DFT results

[DFT-HSE06] Ba₂SnS₄ (space group P2₁/c): computed direct band gap = 3.03 eV, computed Eg (with SOC) = 3.01 eV, computed min. direct gap (incl. SOC) = 3.01 eV
[DFT-HSE06] Li2AgPbF8 (space group Cmmm): computed direct band gap = 3.08 eV, computed Eg (with SOC) = 3.03 eV
[DFT-HSE06] NaLuPd₆O₈ (space group Pm-3): computed direct band gap = 0.51 eV, computed Eg (with SOC) = 0.44 eV, computed min. direct gap (incl. SOC) = 0.44 eV
[DFT-HSE06] C₁₄H₆Br₂S₄ (space group P2₁/c): computed direct band gap = 2.53 eV, computed Eg (with SOC) = 2.38 eV
[DFT-r2SCAN] Hf₂FePdSb₂ (space group I-42d): computed direct band gap = 1.14 eV, computed Eg (with SOC) = 0.96 eV
[DFT-HSE06] RbHgCl₃ (space group C2/m): computed direct band gap = 4.05 eV, computed Eg (with SOC) = 4.03 eV, computed min. direct gap (incl. SOC) = 4.03 eV
[r2SCAN+U] LiFeSiO₄ (space group Pc): computed direct band gap = 3.33 eV
[DFT-HSE06] Rb2NaPBr6 (space group Fm-3m): computed direct band gap = 3.06 eV, computed Eg (with SOC) = 2.76 eV
[DFT-r2SCAN] Cu₂ZrO₅ (space group Fdd2): computed direct band gap = 0.87 eV
[DFT-HSE06] TlSe-type TlInSe₂: computed direct band gap = 1.21 eV, computed Eg (with SOC) = 1.00 eV [observed: smallest direct gap = 1.36 eV (TlSe type, single crystal, forbidden direct transition, extrapolated to zero pressure, optical absorption), band gap = 1.1 eV]
[DFT-HSE06] SrPb₂SnBr₈ (space group P2/m): computed direct band gap = 3.32 eV, computed Eg (with SOC) = 2.50 eV, computed min. direct gap (incl. SOC) = 2.81 eV
[DFT-HSE06] TaS₂Br₂ (space group P-1): computed direct band gap = 2.46 eV, computed Eg (with SOC) = 2.37 eV, computed min. direct gap (incl. SOC) = 2.43 eV
[DFT-HSE06] BaF3 (space group P21/m): computed direct band gap = 3.42 eV
[DFT-HSE06] CuGa₃As₂Te₂ (space group P-4m2): computed direct band gap = 0.93 eV, computed Eg (with SOC) = 0.76 eV
[r2SCAN+rVV10] C₁₀H₁₁N₃O₃ (space group Cc): computed direct band gap = 2.45 eV
[DFT-HSE06] Sr2LaAgF8 (space group I4/mmm): computed direct band gap = 5.61 eV
[DFT-HSE06] Ba4Mn3TiO12 (space group R-3m): computed direct band gap = 3.61 eV
[DFT-HSE06] RhI₂Cl (space group C2/m): computed direct band gap = 2.13 eV, computed Eg (with SOC) = 1.80 eV, computed min. direct gap (incl. SOC) = 2.11 eV
[DFT-HSE06] Li₆ReO₆ (space group P-1): computed direct band gap = 1.65 eV
[DFT-HSE06] Mn₂TiS₄ (space group Cm): computed direct band gap = 0.66 eV
[DFT-HSE06] Li7PaSe6 (space group R3): computed direct band gap = 2.98 eV, computed Eg (with SOC) = 2.70 eV, computed min. direct gap (incl. SOC) = 2.71 eV
[DFT (LDA)] high-temperature monoclinic Bi₂MoO₆: computed direct band gap = 1.95 eV
[DFT-HSE06] K₄BrCl₃ (space group Cmmm): computed direct band gap = 6.09 eV, computed Eg (with SOC) = 5.99 eV
[HSE06+D3] TlI-type SnS: computed direct band gap = 0.96 eV, computed Eg (with SOC) = 0.30 eV, theoretical density = 5.54 g/cm^3, ΔE vs. competing phases = 17 meV atom⁻¹ [observed: SnS (Pnma): density = 5.08 g/cm³ (288 to 298 K); SnS (orthorhombic): band gap = 1.09 eV (indirect, bulk); SnS (orthorhombic, Pnma): smallest direct gap = 1.3 eV (approximate)]